DFT results

[optB88-vdW] Sr4Pd4SbAs3 [Imm2]: energy of mixing from SrPdSb and SrPdAs in the P63/mmc structure = 7.020 meV/atom